Computed values

crystal & space group & case & method & remark & transition level above valence band (0/-1) [eV] & transition level below conduction band (0/-1) [eV] \\
\hline
TbErAg$_2$Se$_4$ & Cmm2 & Mg$_{\mathrm{Tb}}$ & r2SCAN with HSE06 band edges & 4f levels left out & 0.02 & 1.80 \\